First-principles data

MgPd2Sn (P4/mmm) was studied in DFT-r2SCAN, where its permittivity at 633 nm (ε1) equals -9.2 and its permittivity at 633 nm (ε2) equals 6.9.